DFT results

CuAgBi (P1̄) / r2SCAN+rVV10 / net moment: 0.00 μB/formula unit
HfNb₂Fe₃Ga₆ (Immm) / PBE (remark: another spin order may be lower) / total magnetic moment: 4.75 μB/formula unit
FeIr3 (Pm-3m) / vdW-DF (remark: other calculations of this phase find no net moment) / net magnetic moment: 3.39 μB per formula unit
rock-salt ZnS (Fm3̄m) / r²SCAN / magnetic moment: 0.00 μB/formula unit
Mn6Hg2CN (P4/mmm) / PBE (remark: another spin order may be lower) / net moment: 18.66 μB/formula unit
Zn₃AsS₂ (Imm2) / r²SCAN / total spin moment: 0.00 μB/formula unit
TaTi₂CN₂ (Cm) / r²SCAN (remark: another spin order may be lower) / net moment per formula unit: 1.77 μB
MnSnBi (Fmmm) / PBEsol (remark: another spin order may be lower) / magnetic moment per formula unit: 3.03 μB
SrFeCoGe2 (I-4m2) / r²SCAN / magnetic moment: 0.00 μB/formula unit
cubic spinel NiCo₂O₄ / PBEsol (remark: another spin order may be lower) / magnetic moment: 2.00 μB/formula unit
Sr₂GeSe₄ (P2₁) / r2SCAN+rVV10 / total magnetic moment per formula unit: 0.00 μB
EuFe₄P₂ (P4₂/mnm) / PBE+U (remark: another spin order may be lower) / magnetic moment: 1.58 μB per formula unit